Calculated properties

BaCuF₆Ni (C2, no. 5)
functional: MS2
remark: another spin order may be lower
magnetic moment: 3.00 μB/formula unit